compound, symmetry, method, result
B3 BeTe, -, DFT-PBEsol, conventional cell volume 176.5 Å³; number of formula units Z 4
SrFe2O4, "P21/c, No. 14", r2SCAN+U, cell volume (56 atoms) 807.5 Å³; volume per atom 14.42 Å³